r2SCAN meta-GGA predicts that tetragonal Lu2FeGaC (space group P4/mmm, tetragonal) has a cell volume (Z = 1) of 82.71 Å³.

DFT (PBEsol) predicts that orthorhombic Ir2NiRhAl8 (space group C222, orthorhombic) has a cell volume (Z = 2) of 370.7 Å³.

DFT (PBEsol) gives CaGe2O5 (space group P-1) a cell volume (Z = 2) of 182.2 Å³.

r2SCAN meta-GGA gives tetragonal Hf2Zn2GeSi (space group I4mm, tetragonal) a cell volume of 198.0 Å³ and a number of atoms in the cell of 12.

OFR2 predicts that tetragonal Nb2GaSb3 (space group P-4m2, tetragonal) has a cell volume (6 atoms) of 120.5 Å³.

DFT (PBEsol) gives Sc3Pd2Al3Ga (space group P-6) a cell volume (Z = 1) of 156.6 Å³ and a volume per atom of 17.39 Å³.

r2SCAN meta-GGA gives Co2OsGe4Te2 (space group P21/c) a cell volume of 332.5 Å³ and a number of formula units Z of 2.

DFT (PBEsol) predicts that HfCo4Ge6 (space group I-42m) has a cell volume (Z = 2) of 318.0 Å³.

r2SCAN meta-GGA gives rhombohedral MgZnPbTiO6 (space group R3, rhombohedral) a cell volume (hexagonal axes) of 336.6 Å³, a number of atoms in the cell of 30 and a volume per atom of 11.22 Å³.

DFT (PBEsol) predicts that Rb2HfCl6 (space group P-3m1) has a cell volume of 253.2 Å³, a number of formula units Z of 1 and a volume per atom of 28.13 Å³.

SevenNet-0 (machine-learned potential) predicts that NaCdAsO4 (space group I-4) has a cell volume (14 atoms) of 241.6 Å³.

r2SCAN+rVV10 gives cubic CuV2Te4 (space group Fd-3m, cubic) a cell volume (Z = 8) of 1402 Å³.